Computed values

Hf6Co16Si7 (space group Fm-3m)
functional: DFT-r2SCAN
net magnetic moment: 0.00 μB/formula unit

cubic Ba2RuAlO6 (space group Fm-3m, No. 225)
functional: HSE12
remark: not the ground state
net magnetic moment: 3.0 μB/formula unit

K2PdBrF3 (space group Pma2)
functional: r²SCAN+rVV10
net magnetic moment: 0.00 μB/formula unit

orthorhombic FeRuO4 (space group Imm2, No. 44)
functional: DFT-r2SCAN
remark: doubtful: the cell isn't fully relaxed
net magnetic moment: 0.20 μB/formula unit

trigonal Cr2NbTe6 (space group P-31m, No. 162)
functional: DFT-HSE06
remark: not the ground state
net magnetic moment: 5.96 μB/formula unit

monoclinic CsPb2I2Cl3 (space group C2/c, No. 15)
functional: DFT-PBE
net magnetic moment: 0.00 μB/formula unit

orthorhombic Zr2TiN (space group Cmcm, No. 63)
functional: DFT-r2SCAN
net magnetic moment: 0.00 μB/formula unit

CrTeSe (space group P21/m)
functional: r²SCAN+rVV10
net magnetic moment: 2.5 μB/formula unit

trigonal Ti35N36 (space group P3m1, No. 156)
functional: DFT-PBEsol
net magnetic moment: 0.00 μB/formula unit

tetragonal TbCuSb2 (space group P4/nmm, No. 129)
functional: DFT-r2SCAN
remark: other calculations of this phase find no net moment
net magnetic moment: 5.89 μB/formula unit

tetragonal LaOCl (space group P4/nmm, No. 129)
functional: r²SCAN+rVV10
net magnetic moment: 0.00 μB/formula unit

NaCa2ScS4 (space group Cmmm)
functional: r²SCAN+rVV10
net magnetic moment: 0.00 μB/formula unit

orthorhombic InGa2N3 (space group Cmc2_1, No. 36)
functional: r²SCANh
net magnetic moment: 0.00 μB/formula unit

trigonal BaAg2MnV2O8 (space group P-3, No. 147)
functional: r²SCAN+U
remark: the magnetic order is undecided
net magnetic moment: 5.00 μB/formula unit

monoclinic CuZn2AlSe4 (space group Cm, No. 8)
functional: DFT-r2SCAN
net magnetic moment: 0.00 μB/formula unit

triclinic Zn7BeTeSe7 (space group P1, No. 1)
functional: DFT-r2SCAN
net magnetic moment: 0.00 μB/formula unit